Computed values

We ran HSE06+D3(BJ) on AsSeBr [P21/m] and found that its calculated band gap is 1.53 eV.

We ran r2SCAN on La2Ir4GaSi3 [P-4m2, No. 115] and found that its electrons per atom (filled shells, La 5d) is 2.2, its band centre from the Fermi level (filled shells, La 5d) is -3.07 eV, its electrons per atom (filled shells, La 4f) is 0.2, its band centre from the Fermi level (filled shells, La 4f) is -2.18 eV, its electrons per atom (filled shells, Ir 5d) is 8.1 and its band centre from the Fermi level (filled shells, Ir 5d) is -3.20 eV.

We ran LAK on Ti2PtNiSi2 [R3m, No. 160] (+2.4% strain along [11-20], no Poisson relaxation) and found that its energy relative to the unstrained cell is 7.934 meV/atom and its uniaxial stress, positive in tension is 6.405 GPa.

When MgPd6As2 [C2/m, No. 12] is calculated with r2SCAN, the width of hyperbolic range is 0.00 eV and the mean interband ε2 from 800 to 2500 nm is 43.

We ran r2SCAN on Pu2C2I [C2/c, No. 15] and found that its cohesive energy is 5.31 eV/atom, its density is 10.08 g/cm³ and its formation energy with spin-orbit coupling is -0.689 eV/atom.

When Ca2Pt3Si [R-3m, No. 166] is calculated with HSE06, the calculated band gap is 0.00 eV.

When PtAuGa2 [C2/m, No. 12] is calculated with r2SCAN, the field gradient Vzz (Ga) is 4.40 ×10²¹ V/m², the field gradient's asymmetry (Ga) is 0.13, the quadrupole coupling size (Ga) is 18.2 MHz and the highest NQR line (Ga) is 9.13 MHz.

We ran r2SCAN on Ca3Zn8In [R3m, No. 160] and found that its permittivity at 633 nm (ε1) is -26 and its permittivity at 633 nm (ε2) is 25.

When C12H13N7O3 [P-1] is calculated with r²SCAN+rVV10 shifted to the HSE06 gap, the onset of direct absorption at 1 per μm is 3.41 eV, the calculated onset above band gap is 0.04 eV, the onset of direct absorption at 10 per μm is 4.56 eV, the direct absorption at 589 nm is 0.00 per μm and the efficiency of an ideal solar cell 0.5 μm thick by direct absorption is 1.2 %.

When holes in NbIrGe [Pnma] is calculated with r²SCAN + SOC (remark: The undoped crystal's own electrons and holes change the coefficient by 10 μV/K or more up to 10²¹ per cm³ at 300 K, up to 10²¹ at 600 K and up to 10²¹ at 900 K, and the second set's often at heavier doping and lower temperature too. Those values, of which some even have their sign reversed, hang on the overlap, and on giving electrons and holes the same relaxation time), the highest power factor over relaxation time (300 K) is 0.0080 ×10¹⁰ W/(m K² s), the highest power factor over relaxation time (600 K) is 0.097 ×10¹⁰ W/(m K² s) and the highest power factor over relaxation time (900 K) is 0.28 ×10¹⁰ W/(m K² s).

We ran r2SCAN on Cs2MoIO4F5 [Cmc21, No. 36] and found that its energy above hull is 6 meV/atom, its cohesive energy is 4.02 eV/atom, its density is 4.30 g/cm³ and its formation energy with spin-orbit coupling is -2.165 eV/atom.

We ran Stillinger-Weber (force field) on ordered Cd0.75Zn0.25S0.75Te0.25 [P3m1, No. 156] (biaxial ε∥ = +3%, (0001) plane) and found that its energy relative to the unstrained cell is 17.24 meV/atom and its mean in-plane stress, positive in tension is 3.470 GPa.

We ran r2SCAN on Mn2Ir [Cmmm, No. 65] and found that its magnetisation with spins free to turn is 0.07 T and its lead of the lowest order, collinear or not, over parallel spins is 330 meV per magnetic atom.

We ran r2SCAN on Pb2(SeO4)F2 [C2/c, No. 15] and found that its electrons per atom (filled shells, Pb 6s) is 1.9, its band centre from the valence band top (filled shells, Pb 6s) is -5.09 eV, its electrons per atom (filled shells, Pb 6p) is 0.7, its band centre from the valence band top (filled shells, Pb 6p) is -3.85 eV, its electrons per atom (filled shells, Se 4p) is 1.4 and its band centre from the valence band top (filled shells, Se 4p) is -5.84 eV.

We ran r²SCAN shifted to the HSE06 gap + SOC on Rb2BaPa2O7 [I4/mmm, No. 139] and found that its refractive index at 589 nm (across c) is 1.87 and its refractive index at 589 nm (along c) is 1.92.

When Na3CrPu2Te6 [C2/m, No. 12] is calculated with r²SCAN+rVV10, the nearest neighbours (Cr–Te) is 2.84 Å, the nearest neighbours (Pu–Te) is 3.11 Å and the nearest neighbours (Na–Te) is 3.15 Å.

We ran r²SCAN+rVV10 shifted to the HSE06 gap on BaSr2Ge3S9 [P-1, No. 2] and found that its onset of direct absorption at 1 per μm is 3.68 eV, its calculated onset above band gap is 0.28 eV, its onset of direct absorption at 10 per μm is 3.93 eV, its direct absorption at 589 nm is 0.00 per μm and its efficiency of an ideal solar cell 0.5 μm thick by direct absorption is 0.8 %.

We ran r2SCAN on Na2C2O4N8·3H2O [C2, No. 5] and found that its elastic constant (C44) is 3.9 GPa, its elastic constant (C55) is 8.8 GPa, its elastic constant (C66) is 16.3 GPa, its elastic constant (C15) is -8.8 GPa, its elastic constant (C25) is -3.6 GPa and its elastic constant (C35) is 0.2 GPa.

When Sc2Ni3Ga9 [C2/c, No. 15] is calculated with r2SCAN, the states at the Fermi level is 0.51 per eV per atom.

We ran r²SCAN+U on Cu3Co4ZrO12 [Immm] and found that its states at the Fermi level is 0.075 per eV per atom.

When NaBaAs [P4/nmm] is calculated with vdW-DF3-opt2, the hole mass (harmonic mean over directions) is 0.308 m_e.

When Pt3CuBe2 [P4/mmm] is calculated with r2SCAN, the calculated band gap is 0.00 eV.

When Ca2Y2Zn3 [R-3m] is calculated with r2SCAN, the mean Bader basin volume (Ca) is 18.1 Å³, the mean Bader basin volume (Y) is 20.1 Å³ and the mean Bader basin volume (Zn) is 35.5 Å³.

We ran HSE06+BSE on NaSeO4 [P-1, No. 2] and found that its binding energy of the lowest direct exciton is 3.037 eV, its energy of the lowest bright exciton is 4.150 eV and its onset of strong absorption (10 per μm) is 4.433 eV.